First-principles data

Task: estimate the r2SCAN+rVV10 with HSE06 band edges result for P replacing Si (P_{Si}) in monoclinic BaGeSiS₄ in P2₁/m (in the growth that favours it most).
Answer: formation energy in the +1 charge state with the Fermi level at the valence band maximum -0.58 eV, formation energy in the 0 charge state with the Fermi level at the valence band maximum 1.66 eV and formation energy in the -1 charge state with the Fermi level at the valence band maximum 3.06 eV

Q: What does r2SCAN+rVV10 with HSE06 band edges give for Sr replacing Ag (Sr_{Ag}) in kesterite SnZnAg₂Te₄ (site 2c at 0 0.5 0.25, in the growth that favours it most)?
A: The formation energy in the +1 charge state with the Fermi level at the valence band maximum is 1.11 eV, the formation energy in the 0 charge state with the Fermi level at the valence band maximum is 1.98 eV and the formation energy in the -1 charge state with the Fermi level at the valence band maximum is 2.96 eV.

Q: What does r2SCAN+rVV10 with HSE06 band edges give for N replacing O (N_{O}) in triclinic C₁₆H₁₃ClO₂S in P1̄ (site 2i at 0.16 0.33 0.49, in equilibrium with the phases into which the crystal would decompose) (remark: further charges may be stable)?
A: The formation energy in the 0 charge state with the Fermi level at the valence band maximum is 1.78 eV and the formation energy in the -1 charge state with the Fermi level at the valence band maximum is 3.28 eV.

Q: What does r2SCAN with HSE06 band edges give for Al replacing Si (Al_{Si}) in 10H-silicon carbide in P3m1 (site 1b at 1/3 2/3 0.1, in the growth that favours it most) (remark: further charges may be stable)?
A: The formation energy in the -1 charge state with the Fermi level at the valence band maximum is 2.14 eV.

Q: What does r2SCAN+rVV10 with HSE06 band edges give for a vacancy on the Se sublattice (V_{Se}) in orthorhombic ordered BaSe₀.₈S₀.₂ in Immm (site 4j at 0.5 0 0.3, in the growth that favours it most) (remark: further charges may be stable)?
A: The formation energy in the +2 charge state with the Fermi level at the valence band maximum is -3.89 eV, the formation energy in the +1 charge state with the Fermi level at the valence band maximum is -2.34 eV and the formation energy in the 0 charge state with the Fermi level at the valence band maximum is 0.43 eV.

Q: What does r2SCAN with HSE06 band edges give for Pb replacing Bi (Pb_{Bi}) in triclinic Ta₂Bi₄O₁₁ in P1̄ (site 2i at 0.07 0.05 0.32, in the growth that favours it most)?
A: The formation energy in the -1 charge state with the Fermi level at the valence band maximum is 1.90 eV.

Task: estimate the r2SCAN with HSE06 band edges result for Al replacing Mg (Al_{Mg}) in triclinic ZrMg₄N₄ in P1̄ (site 2i at 0.26 0.74 0.5, in the growth that favours it most).
Answer: formation energy in the +1 charge state with the Fermi level at the valence band maximum -1.58 eV and formation energy in the 0 charge state with the Fermi level at the valence band maximum 0.81 eV

Task: estimate the r2SCAN with HSE06 band edges result for a H interstitial defect (Hᵢ) in orthorhombic Cd₄OS₃ in Pmn2₁ (in the growth that favours it most).
Answer: formation energy in the +1 charge state with the Fermi level at the valence band maximum -0.74 eV and formation energy in the 0 charge state with the Fermi level at the valence band maximum 1.00 eV

Task: estimate the r2SCAN+rVV10 with HSE06 band edges result for a vacancy on the Ga sublattice (V_{Ga}) in tetragonal Ga₂CuAsTe₂ in I4̄m2 (in the growth that favours it most) (remark: further charges may be stable).
Answer: formation energy in the -2 charge state with the Fermi level at the valence band maximum 2.27 eV and formation energy in the -3 charge state with the Fermi level at the valence band maximum 2.78 eV

Q: What does r2SCAN with HSE06 band edges give for a S-on-O antisite (S_{O}) in cubic hafnium oxysulfide (HfOS) in P2₁3 (in the growth that favours it most) (remark: further charges may be stable)?
A: The formation energy in the 0 charge state with the Fermi level at the valence band maximum is 1.59 eV and the formation energy in the -1 charge state with the Fermi level at the valence band maximum is 5.66 eV.

Q: What does r2SCAN with HSE06 band edges give for a Zn-on-Be antisite (Zn_{Be}) in tetragonal BeZnGe₂N₄ in I4̄ (in equilibrium with the phases into which the crystal would decompose)?
A: The formation energy in the 0 charge state with the Fermi level at the valence band maximum is 0.23 eV.

Task: estimate the r2SCAN+rVV10 with HSE06 band edges result for N replacing Se (N_{Se}) in triclinic TeSe in P1 (site 1a at 0.73 0.77 0.84, in the growth that favours it most).
Answer: formation energy in the +3 charge state with the Fermi level at the valence band maximum 3.58 eV, formation energy in the +1 charge state with the Fermi level at the valence band maximum 3.56 eV, formation energy in the 0 charge state with the Fermi level at the valence band maximum 3.60 eV and formation energy in the -1 charge state with the Fermi level at the valence band maximum 3.90 eV

Task: estimate the r2SCAN with HSE06 band edges result for Te on Bi's site in HoPdBi in F-43m (in the growth that favours it most).
Answer: formation energy in the +1 charge state with the Fermi level at the valence band maximum 0.59 eV and formation energy in the 0 charge state with the Fermi level at the valence band maximum 0.73 eV

Task: estimate the r2SCAN with HSE06 band edges result for Zr on Sc's site in ScTaO4 in Pnc2 (in the growth that favours it most) (remark: further charges may be stable).
Answer: formation energy in the +1 charge state with the Fermi level at the valence band maximum -4.16 eV and formation energy in the 0 charge state with the Fermi level at the valence band maximum 0.56 eV

Q: What does r2SCAN+rVV10 with HSE06 band edges give for a vacancy on the Ga sublattice (V_{Ga}) in monoclinic AlGaTe₃ in Cc (in the growth that favours it most)?
A: The formation energy in the +1 charge state with the Fermi level at the valence band maximum is 1.20 eV, the formation energy in the 0 charge state with the Fermi level at the valence band maximum is 1.49 eV, the formation energy in the -1 charge state with the Fermi level at the valence band maximum is 1.97 eV, the formation energy in the -2 charge state with the Fermi level at the valence band maximum is 2.65 eV and the formation energy in the -3 charge state with the Fermi level at the valence band maximum is 3.94 eV.

Q: What does r2SCAN+rVV10 with HSE06 band edges give for O replacing Se (O_{Se}) in tetragonal silicon diselenide (SiSe₂) in I4̄2d (in the growth that favours it most)?
A: The formation energy in the +2 charge state with the Fermi level at the valence band maximum is 1.57 eV, the formation energy in the 0 charge state with the Fermi level at the valence band maximum is 0.84 eV, the formation energy in the -1 charge state with the Fermi level at the valence band maximum is 4.05 eV and the formation energy in the -2 charge state with the Fermi level at the valence band maximum is 6.96 eV.

Q: What does r2SCAN with HSE06 band edges give for C on O's site in β-SbO2 in C2/c (site 8f at 0.19 0.45 0.68, in the growth that favours it most)?
A: The formation energy in the +2 charge state with the Fermi level at the valence band maximum is 2.18 eV, the formation energy in the +1 charge state with the Fermi level at the valence band maximum is 4.34 eV, the formation energy in the 0 charge state with the Fermi level at the valence band maximum is 5.30 eV and the formation energy in the -1 charge state with the Fermi level at the valence band maximum is 6.99 eV.

Task: estimate the r2SCAN with HSE06 band edges result for a Ge-on-Al antisite (Ge_{Al}) in monoclinic Al₂Ge₂O₇ in C2/c (in the growth that favours it most).
Answer: formation energy in the +1 charge state with the Fermi level at the valence band maximum -2.65 eV and formation energy in the -1 charge state with the Fermi level at the valence band maximum 6.16 eV

Task: estimate the r2SCAN with HSE06 band edges result for Al replacing Mg (Al_{Mg}) in tetragonal Mg₃SrSiN₄ in I4₁/a (site 16f at 0.02 0.41 0.56, in the growth that favours it most).
Answer: formation energy in the +1 charge state with the Fermi level at the valence band maximum -1.94 eV

Task: estimate the r2SCAN with HSE06 band edges result for a vacancy on the O sublattice (V_{O}) in monoclinic Zr₃Ca₂O₈ in C2/m (site 4i at 0.4 0 0.57, in the growth that favours it most) (remark: further charges may be stable).
Answer: formation energy in the +2 charge state with the Fermi level at the valence band maximum -6.29 eV, formation energy in the +1 charge state with the Fermi level at the valence band maximum -2.81 eV and formation energy in the 0 charge state with the Fermi level at the valence band maximum 1.64 eV

Task: estimate the r2SCAN with HSE06 band edges result for interstitial B in Al4B6O15 in R3 (in the growth that favours it most) (remark: further charges may be stable).
Answer: formation energy in the 0 charge state with the Fermi level at the valence band maximum 3.69 eV, formation energy in the -1 charge state with the Fermi level at the valence band maximum 8.50 eV, formation energy in the -2 charge state with the Fermi level at the valence band maximum 15.58 eV and formation energy in the -3 charge state with the Fermi level at the valence band maximum 22.50 eV

Task: estimate the r2SCAN+rVV10 with HSE06 band edges result for a vacancy on the Sn sublattice (V_{Sn}) in tetragonal SnCdCuAgSe₄ in I4̄ (in the growth that favours it most).
Answer: formation energy in the +2 charge state with the Fermi level at the valence band maximum 2.11 eV, formation energy in the +1 charge state with the Fermi level at the valence band maximum 2.28 eV, formation energy in the -1 charge state with the Fermi level at the valence band maximum 3.00 eV, formation energy in the -2 charge state with the Fermi level at the valence band maximum 3.76 eV and formation energy in the -3 charge state with the Fermi level at the valence band maximum 4.83 eV

Task: estimate the r2SCAN+rVV10 with HSE06 band edges result for interstitial H in Mg2BrCl3 in R-3m (in the growth that favours it most).
Answer: formation energy in the +1 charge state with the Fermi level at the valence band maximum -0.60 eV, formation energy in the 0 charge state with the Fermi level at the valence band maximum 3.08 eV and formation energy in the -1 charge state with the Fermi level at the valence band maximum 6.99 eV

Q: What does r2SCAN with HSE06 band edges give for Er on Ga's site in Ga2SbP in I-42d (in the growth that favours it most)?
A: The formation energy in the +2 charge state with the Fermi level at the valence band maximum is 3.02 eV, the formation energy in the 0 charge state with the Fermi level at the valence band maximum is 2.23 eV, the formation energy in the -1 charge state with the Fermi level at the valence band maximum is 3.93 eV and the formation energy in the -3 charge state with the Fermi level at the valence band maximum is 7.83 eV.